First-principles data

When orthorhombic samarium scandate (space group Pnma) is calculated with r2SCAN meta-GGA, the samarium phonon band centre is 132 cm⁻¹, the scandium phonon band centre is 303 cm⁻¹ and the oxygen phonon band centre is 402 cm⁻¹.